Q: What does r²SCAN give for amorphous zirconium-cobalt (55 at.% Zr and 45 at.% Co) (remark: a learned potential made the glass)?
A: The vibrational entropy at room temperature is 4.37 k_B per atom and the vibrational zero-point energy is 27.6 meV per atom.

Q: What does r²SCAN give for Co7Ga (Fm-3m, No. 225)?
A: The energy above the ground-state hull is 50 meV per atom, the cohesion energy is 4.49 eV/atom, the electronic density of states at the Fermi level N(E_F) is 0.78 per eV per atom, the bare electronic specific heat coefficient γ is 14.72 mJ/(mol K²) and the theoretical density is 8.96 g/cm³.